DFT results

- (101̄1)-oriented trigonal SrMn₂F₆ surface [P3̄1m, no. 162], 3.5 Å thick film: hybrid DFT (HSE06) surface electron affinity 2.02 eV
- monoclinic ScNbO₄ (scandium niobate) [C2/m, no. 12], (110) slab, 7.4 Å thick film: DFT (r2SCAN) surface electron affinity 3.20 eV
- Sc2Se3 [R-3m], sheet, 3 layers: DFT (LDA) surface electron affinity 5.19 eV
- (112̄0)-oriented hexagonal Sn₆SiO₈ surface [P6₃mc, no. 186], terminated by 2 Sn over O, from the bulk band edges: hybrid DFT (HSE06) surface electron affinity 3.18 eV
- (001)-oriented orthorhombic BaMoOF₄ surface [Pbcm, no. 57], terminated by F over BaMoF₂, from the bulk band edges: r²SCAN+U surface electron affinity 4.39 eV
- tetragonal CsAuI3 perovskite [I4/mmm], (101) surface, ending in half a plane of Cs over I, from the bulk band edges: r²SCAN+rVV10 surface electron affinity 4.92 eV
- suredaite (PbSnS₃), (100) slab, terminated by Pb over S, from the bulk band edges: r²SCAN+rVV10 surface electron affinity 4.51 eV
- BaGeF6 [R-3m], (01-12) surface, ending in F over 2 F, from the bulk band edges: hybrid DFT (HSE06) surface electron affinity 2.00 eV
- antarcticite (CaCl₂·6H₂O), (101̄1) slab, terminated by H over HO (out of HO₂), H, H, O and H, from the bulk band edges: r²SCAN+rVV10 surface electron affinity 1.40 eV
- (001)-oriented monoclinic Sn₃GeO₅ surface [P2₁, no. 4], terminated by a half-occupied layer of Sn over Sn, from the bulk band edges: DFT (r2SCAN) surface electron affinity 2.85 eV
- (112̄0)-oriented trigonal HgSnSe surface [P3m1, no. 156], 6.2 Å thick film: hybrid DFT (HSE06) surface electron affinity 3.30 eV
- CuBe2GaSe4 [I-42m], (101) surface, ending in half a plane of Cu over Se, from the bulk band edges: DFT (r2SCAN) surface electron affinity 3.31 eV
- (112̄3)-oriented huntite-type terbium iron borate surface, terminated by O over 3 O, from the bulk band edges: r²SCAN+U (remark: 4f levels left out) surface electron affinity 4.47 eV
- (112̄0)-oriented hexagonal Rb₂Se₂ surface [P6̄2m, no. 189], terminated by Rb over 2 Rb and 6 Se, from the bulk band edges: r²SCAN+rVV10 surface electron affinity 1.60 eV
- Ca6GeO8 [Fm-3m], (100) surface, ending in O over Ca4O2, from the bulk band edges: DFT (r2SCAN) surface electron affinity 1.30 eV
- trigonal WSeS (tungsten sulfoselenide) [P3̄m1, no. 164], (0001) slab, terminated by Se over W, Se and S, from the bulk band edges: hybrid DFT (HSE06) surface electron affinity 4.14 eV